With r2SCAN, we obtain for yttrium zirconium nickel boride (YZrNi8B2) (P6/mmm, hexagonal) an Y 4d PDOS at EF (states/eV/Y atom) of 0.28, a Zr 4d PDOS at EF (states/eV/Zr atom) of 0.67, a Ni 3d PDOS at EF (states/eV/Ni atom) of 0.47 and a B 2p PDOS at EF (states/eV/B atom) of 0.27.

With r²SCAN+U, we obtain for KNi(CO3)2 (R-3, rhombohedral) a Ni 3d PDOS at EF (states/eV/Ni atom) of 0.19, a C 2p PDOS at EF (states/eV/C atom) of 0.002 and an O 2p PDOS at EF (states/eV/O atom) of 0.28.

Calculations on lanthanum platinum antimonide (La3Pt4Sb4) (Immm, orthorhombic) with r2SCAN yield a La 5d PDOS at EF (states/eV/La atom) of 0.44, a La 4f PDOS at EF (states/eV/La atom) of 0.050, a Pt 5d PDOS at EF (states/eV/Pt atom) of 0.19, a Sb 5s PDOS at EF (states/eV/Sb atom) of 0.017 and a Sb 5p PDOS at EF (states/eV/Sb atom) of 0.16.

Calculations on the Fe-Ni-Cu compound FeNi2Cu (Pmmm, orthorhombic) with r2SCAN yield a Fe 3d PDOS at EF (states/eV/Fe atom) of 0.62, a Ni 3d PDOS at EF (states/eV/Ni atom) of 0.44 and a Cu 3d PDOS at EF (states/eV/Cu atom) of 0.14.

Calculations on the Ti-Pt-Al compound TiPtAl (P63/mmc, hexagonal) with r2SCAN yield a Ti 3d PDOS at EF (states/eV/Ti atom) of 0.66, a Pt 5d PDOS at EF (states/eV/Pt atom) of 0.16 and an Al 3p PDOS at EF (states/eV/Al atom) of 0.14.

With r²SCAN+rVV10, we obtain for yttrium scandium antimonide (Y2Sc3Sb2) (C2/m, monoclinic) an Y 4d PDOS at EF (states/eV/Y atom) of 0.64, a Sc 3d PDOS at EF (states/eV/Sc atom) of 0.74, a Sb 5s PDOS at EF (states/eV/Sb atom) of 0.010 and a Sb 5p PDOS at EF (states/eV/Sb atom) of 0.054.

With r2SCAN, we obtain for the Zr-Pt-Al compound Zr3Pt12Al (P4/mmm, tetragonal) a Zr 4d PDOS at EF (states/eV/Zr atom) of 0.062, a Pt 5d PDOS at EF (states/eV/Pt atom) of 0.32 and an Al 3p PDOS at EF (states/eV/Al atom) of 0.055.

With r2SCAN, we obtain for zirconium iron antimonide (Zr6FeSb2) (P-62m, hexagonal) a Zr 4d PDOS at EF (states/eV/Zr atom) of 0.74, a Fe 3d PDOS at EF (states/eV/Fe atom) of 0.65, a Sb 5s PDOS at EF (states/eV/Sb atom) of 0.005 and a Sb 5p PDOS at EF (states/eV/Sb atom) of 0.065.